Q: What does DFT-r2SCAN give for ZnAlON [Pna2_1]?
A: The unit-cell volume (Z = 4) is 177.1 Å³ and the volume per atom is 11.07 Å³.

Task: estimate the SevenNet-0 (machine-learned potential) result for Pb2TiHfO6 [P4/mmm].
Answer: unit-cell volume 134.4 Å³ and number of atoms in the cell 10

Task: estimate the DFT-HSE06 result for Sc4RuCu2Zn [R-3m].
Answer: unit-cell volume (hexagonal axes, Z = 3) 419.0 Å³ and volume per atom 17.46 Å³

Task: estimate the vdW-DF3-opt2 result for Sr3BiO [Pm-3m].
Answer: unit-cell volume 135.4 Å³ and number of formula units Z 1

Task: estimate the WC result for HfWS5 [I4mm].
Answer: unit-cell volume 479.0 Å³ and number of formula units Z 2

Task: estimate the DFT-PBE result for BaAl2SnO6 [R3].
Answer: unit-cell volume (hexagonal axes) 351.3 Å³, number of atoms in the cell 30 and volume per atom 11.71 Å³

Q: What does DFT-PBEsol give for TiCo4Al3 [I4/mmm]?
A: The unit-cell volume is 185.3 Å³ and the number of formula units Z is 2.

Q: What does DFT-r2SCAN give for TiIrBe2 [Fm-3m]?
A: The unit-cell volume is 181.1 Å³, the number of atoms in the cell is 16 and the volume per atom is 11.32 Å³.

Task: estimate the DFT-r2SCAN result for MoNi4Rh [C2/m].
Answer: unit-cell volume 142.0 Å³ and number of formula units Z 2

Q: What does r2SCAN+rVV10 give for boron trioxide (B2O3) [C2]?
A: The unit-cell volume is 594.5 Å³ and the number of formula units Z is 10.

Task: estimate the r2SCAN+rVV10 result for In2Po2Te [Imm2].
Answer: unit-cell volume 376.6 Å³, number of formula units Z 2 and volume per atom 37.66 Å³

Task: estimate the DFT (LDA) result for N2SeS2O2 [C2/c].
Answer: unit-cell volume 448.4 Å³, number of atoms in the cell 28 and volume per atom 16.01 Å³

Q: What does DFT-PBEsol give for La2FeZnO6 [R-3]?
A: The unit-cell volume (hexagonal axes, Z = 3) is 342.5 Å³ and the volume per atom is 11.42 Å³.

Q: What does DFT-r2SCAN give for Zn2PBr [Pna21]?
A: The unit-cell volume is 376.2 Å³ and the number of atoms in the cell is 16.

Task: estimate the SevenNet-0 (machine-learned potential) result for InAlO3 [R3c].
Answer: unit-cell volume (hexagonal axes) 316.8 Å³ and number of atoms in the cell 30

Q: What does DFT-r2SCAN give for ScV3Ir12 [Im-3m]?
A: The unit-cell volume is 454.3 Å³ and the number of formula units Z is 2.

Task: estimate the r2SCAN+rVV10 result for Li2CrI6 [C2/m].
Answer: unit-cell volume (18 atoms) 562.5 Å³

Q: What does DFT-r2SCAN give for LaMoZn12 [Fm-3c]?
A: The unit-cell volume is 1831 Å³ and the number of formula units Z is 8.

Task: estimate the r2SCAN+rVV10 result for Sr9C28O6 [P312].
Answer: unit-cell volume 515.1 Å³ and number of formula units Z 1

Q: What does PET-OMat-S (machine-learned potential) give for CuMgS2 [P-4m2]?
A: The unit-cell volume is 81.55 Å³ and the number of atoms in the cell is 4.

Task: estimate the DFT-PBE result for NaLaHf2O6 [I-42m].
Answer: unit-cell volume 269.5 Å³ and number of atoms in the cell 20

Q: What does r2SCAN+U give for EuCuP2O7 [P-1]?
A: The unit-cell volume is 256.5 Å³ and the number of atoms in the cell is 22.

Q: What does DFT-PBE give for AlTaN2O [Cc]?
A: The unit-cell volume (Z = 4) is 331.4 Å³.

Q: What does revTPSS give for VPd2Pt [P4/mmm]?
A: The unit-cell volume (Z = 1) is 57.23 Å³.